1. SrAgScSe3 in P21/m: DFT (r2SCAN) EFG tensor eigenvalue V_zz for Ag 3.60 ×10²¹ V/m², EFG asymmetry parameter η at the Ag site 0.10, EFG tensor eigenvalue V_zz for Sr 1.82 ×10²¹ V/m², EFG asymmetry parameter η at the Sr site 0.59, abs(C_Q) for Sr 13.4 MHz, position of the highest-frequency peak in the strontium NQR spectrum 2.17 MHz
2. Ba2GeS4 in Ama2: r2SCAN+rVV10 EFG tensor eigenvalue V_zz for Ge 1.66 ×10²¹ V/m², EFG asymmetry parameter η at the Ge site 0.67, abs(C_Q) for Ge 7.84 MHz, position of the highest-frequency peak in the germanium NQR spectrum 1.26 MHz
3. ordered RaTe0.75Se0.25 in Cmmm: r2SCAN+rVV10 EFG tensor eigenvalue V_zz for Se 0.79 ×10²¹ V/m², EFG asymmetry parameter η at the Se site 0.81
4. ScZnIn2 in Cmcm: DFT (r2SCAN) EFG tensor eigenvalue V_zz for Sc 1.52 ×10²¹ V/m², EFG asymmetry parameter η at the Sc site 0.52, abs(C_Q) for Sc 8.09 MHz, position of the highest-frequency peak in the scandium NQR spectrum 1.69 MHz, EFG tensor eigenvalue V_zz for Zn 1.64 ×10²¹ V/m², EFG asymmetry parameter η at the Zn site 0.94
5. RbPaCl5 in C2/c: r2SCAN+rVV10 EFG tensor eigenvalue V_zz for Rb -2.41 ×10²¹ V/m², EFG asymmetry parameter η at the Rb site 0.84, abs(C_Q) for Rb 7.78 MHz, position of the highest-frequency peak in the rubidium NQR spectrum 4.33 MHz
6. Co5RhO8 in R-3m: r2SCAN+U EFG tensor eigenvalue V_zz for Rh -0.154 ×10²¹ V/m², EFG asymmetry parameter η at the Rh site 0.00
7. Sc2RuAuC in P4/mmm: DFT (r2SCAN) EFG tensor eigenvalue V_zz for Sc -7.43 ×10²¹ V/m², EFG asymmetry parameter η at the Sc site 0.39, abs(C_Q) for Sc 39.5 MHz, position of the highest-frequency peak in the scandium NQR spectrum 8.34 MHz, EFG tensor eigenvalue V_zz for Ru -27.7 ×10²¹ V/m², EFG asymmetry parameter η at the Ru site 0.00
8. Cs2W2O7 in P21/c: DFT (r2SCAN) EFG tensor eigenvalue V_zz for Cs 4.65 ×10²¹ V/m², EFG asymmetry parameter η at the Cs site 0.75, abs(C_Q) for Cs 0.386 MHz, position of the highest-frequency peak in the cesium NQR spectrum 0.078 MHz, EFG tensor eigenvalue V_zz for W 25.5 ×10²¹ V/m², EFG asymmetry parameter η at the W site 0.35
9. Sc5NiPt4 in P4/mmm: DFT (r2SCAN) EFG tensor eigenvalue V_zz for Ni 0.19 ×10²¹ V/m², EFG asymmetry parameter η at the Ni site 0.00, abs(C_Q) for Ni 0.729 MHz, position of the highest-frequency peak in the nickel NQR spectrum 0.365 MHz
10. SrFe3Si2 in P63/mmc: DFT (r2SCAN) EFG tensor eigenvalue V_zz for Sr -4.33 ×10²¹ V/m², EFG asymmetry parameter η at the Sr site 0.00, abs(C_Q) for Sr 31.9 MHz, position of the highest-frequency peak in the strontium NQR spectrum 5.32 MHz, EFG tensor eigenvalue V_zz for Si 0.49 ×10²¹ V/m², EFG asymmetry parameter η at the Si site 0.00
11. Mo2Fe3B2 in Cmmm: DFT (r2SCAN) EFG tensor eigenvalue V_zz for Mo -2.82 ×10²¹ V/m², EFG asymmetry parameter η at the Mo site 0.15, abs(C_Q) for Mo 1.50 MHz, position of the highest-frequency peak in the molybdenum NQR spectrum 0.449 MHz, EFG tensor eigenvalue V_zz for B -0.25 ×10²¹ V/m², EFG asymmetry parameter η at the B site 0.44
12. C14H11CdClN4S in P-1: r2SCAN+rVV10 EFG tensor eigenvalue V_zz for Cd 6.09 ×10²¹ V/m², EFG asymmetry parameter η at the Cd site 0.61, EFG tensor eigenvalue V_zz for S 21.3 ×10²¹ V/m², EFG asymmetry parameter η at the S site 0.19, abs(C_Q) for S 35.8 MHz, position of the highest-frequency peak in the sulfur NQR spectrum 18.0 MHz
13. Mn2CrTe6 in P-31m: r2SCAN+rVV10 EFG tensor eigenvalue V_zz for Mn 0.41 ×10²¹ V/m², EFG asymmetry parameter η at the Mn site 0.00, abs(C_Q) for Mn 3.27 MHz, position of the highest-frequency peak in the manganese NQR spectrum 0.981 MHz, EFG tensor eigenvalue V_zz for Cr 0.64 ×10²¹ V/m², EFG asymmetry parameter η at the Cr site 0.00
14. Ag6ZnGa in P-1: DFT (r2SCAN) EFG tensor eigenvalue V_zz for Zn 5.71 ×10²¹ V/m², EFG asymmetry parameter η at the Zn site 0.02, abs(C_Q) for Zn 16.8 MHz, position of the highest-frequency peak in the zinc NQR spectrum 5.05 MHz, EFG tensor eigenvalue V_zz for Ga 8.70 ×10²¹ V/m², EFG asymmetry parameter η at the Ga site 0.03
15. LaPtAuCd2 in I4mm: DFT (r2SCAN) EFG tensor eigenvalue V_zz for La 11.2 ×10²¹ V/m², EFG asymmetry parameter η at the La site 0.00, abs(C_Q) for La 55.7 MHz, position of the highest-frequency peak in the lanthanum NQR spectrum 11.9 MHz, EFG tensor eigenvalue V_zz for Cd -4.49 ×10²¹ V/m², EFG asymmetry parameter η at the Cd site 0.61
16. Ni(NO3)2·2H2O in P21/c: r2SCAN+U+rVV10 EFG tensor eigenvalue V_zz for Ni -4.60 ×10²¹ V/m², EFG asymmetry parameter η at the Ni site 0.08, abs(C_Q) for Ni 18.0 MHz, position of the highest-frequency peak in the nickel NQR spectrum 9.03 MHz, EFG tensor eigenvalue V_zz for N 1.01 ×10²¹ V/m², EFG asymmetry parameter η at the N site 0.67
17. CuGaSn in R-3m: DFT (r2SCAN) EFG tensor eigenvalue V_zz for Cu 0.25 ×10²¹ V/m², EFG asymmetry parameter η at the Cu site 0.00, abs(C_Q) for Cu 1.31 MHz, position of the highest-frequency peak in the copper NQR spectrum 0.656 MHz, EFG tensor eigenvalue V_zz for Ga -1.90 ×10²¹ V/m², EFG asymmetry parameter η at the Ga site 0.00
18. BaAu(SeO3)2 in C2/c: DFT (r2SCAN) EFG tensor eigenvalue V_zz for Ba -8.39 ×10²¹ V/m², EFG asymmetry parameter η at the Ba site 0.24, abs(C_Q) for Ba 47.9 MHz, position of the highest-frequency peak in the barium NQR spectrum 24.2 MHz, EFG tensor eigenvalue V_zz for Se -34.8 ×10²¹ V/m², EFG asymmetry parameter η at the Se site 0.14
19. MnFe in P4/mmm: DFT (r2SCAN) EFG tensor eigenvalue V_zz for Mn -4.78 ×10²¹ V/m², EFG asymmetry parameter η at the Mn site 0.00, abs(C_Q) for Mn 38.1 MHz, position of the highest-frequency peak in the manganese NQR spectrum 11.4 MHz, EFG tensor eigenvalue V_zz for Fe 2.22 ×10²¹ V/m², EFG asymmetry parameter η at the Fe site 0.00
20. CrFe14Si in Cmmm: DFT (r2SCAN) EFG tensor eigenvalue V_zz for Cr -1.69 ×10²¹ V/m², EFG asymmetry parameter η at the Cr site 0.57, abs(C_Q) for Cr 6.12 MHz, position of the highest-frequency peak in the chromium NQR spectrum 3.22 MHz, EFG tensor eigenvalue V_zz for Si -0.20 ×10²¹ V/m², EFG asymmetry parameter η at the Si site 0.41
21. C9H10CuN6O in P-1: r2SCAN+rVV10 EFG tensor eigenvalue V_zz for Cu -6.03 ×10²¹ V/m², EFG asymmetry parameter η at the Cu site 0.40, abs(C_Q) for Cu 32.1 MHz, position of the highest-frequency peak in the copper NQR spectrum 16.5 MHz, EFG tensor eigenvalue V_zz for O 10.6 ×10²¹ V/m², EFG asymmetry parameter η at the O site 0.70
22. YHfIn6 in P4/mmm: DFT (r2SCAN) EFG tensor eigenvalue V_zz for Y 1.90 ×10²¹ V/m², EFG asymmetry parameter η at the Y site 0.00, EFG tensor eigenvalue V_zz for Hf -5.93 ×10²¹ V/m², EFG asymmetry parameter η at the Hf site 0.00, abs(C_Q) for Hf 483 MHz, position of the highest-frequency peak in the hafnium NQR spectrum 103 MHz
23. RhPtGa4 in I41/amd: DFT (r2SCAN) EFG tensor eigenvalue V_zz for Ga -1.83 ×10²¹ V/m², EFG asymmetry parameter η at the Ga site 0.88, abs(C_Q) for Ga 7.56 MHz, position of the highest-frequency peak in the gallium NQR spectrum 4.24 MHz
24. AlSeI in Pca21: r2SCAN+rVV10 EFG tensor eigenvalue V_zz for Al -1.42 ×10²¹ V/m², EFG asymmetry parameter η at the Al site 0.10, abs(C_Q) for Al 5.04 MHz, position of the highest-frequency peak in the aluminum NQR spectrum 1.51 MHz, EFG tensor eigenvalue V_zz for Se -15.7 ×10²¹ V/m², EFG asymmetry parameter η at the Se site 0.14
25. KLiSrI4 in P21/m: r2SCAN+rVV10 EFG tensor eigenvalue V_zz for K -0.77 ×10²¹ V/m², EFG asymmetry parameter η at the K site 0.99, abs(C_Q) for K 1.13 MHz, position of the highest-frequency peak in the potassium NQR spectrum 0.650 MHz, EFG tensor eigenvalue V_zz for Li -0.029 ×10²¹ V/m², EFG asymmetry parameter η at the Li site 0.59
26. Sc3HfCu2 in P4/mmm: DFT (r2SCAN) EFG tensor eigenvalue V_zz for Cu -0.43 ×10²¹ V/m², EFG asymmetry parameter η at the Cu site 0.00, abs(C_Q) for Cu 2.29 MHz, position of the highest-frequency peak in the copper NQR spectrum 1.15 MHz
27. V2PdPt in Cmmm: DFT (r2SCAN) EFG tensor eigenvalue V_zz for V 2.75 ×10²¹ V/m², EFG asymmetry parameter η at the V site 0.14, abs(C_Q) for V 3.45 MHz, position of the highest-frequency peak in the vanadium NQR spectrum 0.739 MHz, EFG tensor eigenvalue V_zz for Pd -2.55 ×10²¹ V/m², EFG asymmetry parameter η at the Pd site 0.53
28. FeBAs2O6 in C2/c: r2SCAN+U+rVV10 EFG tensor eigenvalue V_zz for As -25.2 ×10²¹ V/m², EFG asymmetry parameter η at the As site 0.10, abs(C_Q) for As 189 MHz, position of the highest-frequency peak in the arsenic NQR spectrum 94.8 MHz
29. Sc2Rh5In in Pbam: DFT (r2SCAN) EFG tensor eigenvalue V_zz for Sc -0.44 ×10²¹ V/m², EFG asymmetry parameter η at the Sc site 0.27, abs(C_Q) for Sc 2.34 MHz, position of the highest-frequency peak in the scandium NQR spectrum 0.497 MHz, EFG tensor eigenvalue V_zz for In 4.36 ×10²¹ V/m², EFG asymmetry parameter η at the In site 0.31
30. C18H17FN2O in P-1: r2SCAN+rVV10 EFG tensor eigenvalue V_zz for O 17.3 ×10²¹ V/m², EFG asymmetry parameter η at the O site 0.69, abs(C_Q) for O 10.7 MHz, position of the highest-frequency peak in the oxygen NQR spectrum 2.99 MHz, EFG tensor eigenvalue V_zz for F 27.2 ×10²¹ V/m², EFG asymmetry parameter η at the F site 0.18
31. NaInTaCl6 in P-31c: r2SCAN+rVV10 EFG tensor eigenvalue V_zz for Cl 9.22 ×10²¹ V/m², EFG asymmetry parameter η at the Cl site 0.28, abs(C_Q) for Cl 18.2 MHz, position of the highest-frequency peak in the chlorine NQR spectrum 9.23 MHz
32. Li4InF7 in F-43m: DFT (r2SCAN) EFG tensor eigenvalue V_zz for Li 0.032 ×10²¹ V/m², EFG asymmetry parameter η at the Li site 0.00, abs(C_Q) for Li 0.031 MHz, position of the highest-frequency peak in the lithium NQR spectrum 0.016 MHz, EFG tensor eigenvalue V_zz for In 0.00 ×10²¹ V/m²